1. Al2CFHf4 (No. 164): PET-MAD-S 1.6 (machine-learned potential) softest optical mode frequency at q = 0 (negative if unstable) 51.61 1/cm
2. ordered BaMg0.5Hg0.5O2 (No. 10): PET-OMat-S (machine-learned potential) softest optical mode frequency at q = 0 (negative if unstable) 34.13 1/cm
3. Br4Cs3Fr (No. 65): DFT (r2SCAN) softest optical mode frequency at q = 0 (negative if unstable) 21.66 1/cm, mean electronic dielectric constant ε∞ 2.465, n_avg (long-wavelength limit, mean over directions) 1.570
4. CCdN2 (No. 166): DFT (PBEsol) softest optical mode frequency at q = 0 (negative if unstable) 189.3 1/cm, mean electronic dielectric constant ε∞ 4.618, n_avg (long-wavelength limit, mean over directions) 2.149, Δn (ne − no) 0.739
5. AgAuV10 (No. 12): DFT (r2SCAN) softest optical mode frequency at q = 0 (negative if unstable) 57.37 1/cm
6. D022 TaAl3 (I4/mmm), +2% biaxial strain in the (001) plane, other dimensions held: hybrid DFT (HSE06) softest optical mode frequency at q = 0 (negative if unstable) 158.3 1/cm
7. Cr2O8PbSr (No. 119): PET-OMAD-S (machine-learned potential) softest optical mode frequency at q = 0 (negative if unstable) 43.30 1/cm
8. ordered Cd0.2Hg0.6Zn0.2Te (No. 44), under 2 GPa: DFT (PBEsol) softest optical mode frequency at q = 0 (negative if unstable) 14.08 1/cm
9. hexagonal perovskite Ba5O15Ta4, (0001)-plane biaxial strain: +2%: DFT (PBEsol) softest optical mode frequency at q = 0 (negative if unstable) 53.70 1/cm, mean electronic dielectric constant ε∞ 4.825, n_avg (long-wavelength limit, mean over directions) 2.197, Δn (ne − no) -0.135
10. AsGa2InN2 (No. 156), (10-10)-plane biaxial strain: +3.6%: DFT (PBEsol) softest optical mode frequency at q = 0 (negative if unstable) 59.63 1/cm
11. ordered AgInSe0.5S1.5 (No. 5), (001)-plane biaxial strain: +0.5%: HSE12 softest optical mode frequency at q = 0 (negative if unstable) 36.79 1/cm
12. GePbTe4 (No. 97): hybrid DFT (HSE06) softest optical mode frequency at q = 0 (negative if unstable) -108.1 1/cm